{"compound": "La2PdAu3As4", "space_group": "P-4m2", "method": "r2SCAN meta-GGA", "colour CIELAB (L*)": 77, "colour CIELAB (a*)": -1, "colour CIELAB (b*)": 2, "colour CIELAB (C*)": 2}